tetragonal GaNbSb in P4/nmm by r2SCAN => DOS at the Fermi level 0.44 per eV per atom
rhombohedral Fe$_7$Mn$_2$Hf$_3$ in R-3m by r2SCAN => DOS at the Fermi level 0.68 per eV per atom
cubic ZnRhRuMn in F-43m by r2SCAN => DOS at the Fermi level 0.56 per eV per atom
hexagonal PtRu$_3$ in P-6m2 by r2SCAN => DOS at the Fermi level 0.76 per eV per atom